Computed values

Task: estimate the r2SCAN result for Co2Pt9Zn in P4/mmm, #123 (remark: metallic, and in good metals electrons carry most of the heat).
Answer: Pugh's ratio B/G 2.70, v_l 4.42 km/s, transverse elastic wave velocity v_t 2.20 km/s, Debye-averaged speed of sound 2.47 km/s, Debye temperature θ_D 301 K and minimum lattice thermal conductivity 0.82 W/(m·K)

Q: What does r2SCAN give for Ni5Cu in P4/mmm (remark: metallic, and in good metals electrons carry most of the heat)?
A: The Pugh's ratio B/G is 2.17, the v_l is 6.03 km/s, the transverse elastic wave velocity v_t is 3.22 km/s, the Debye-averaged speed of sound is 3.60 km/s, the Debye temperature θ_D is 487 K and the minimum lattice thermal conductivity is 1.4 W/(m·K).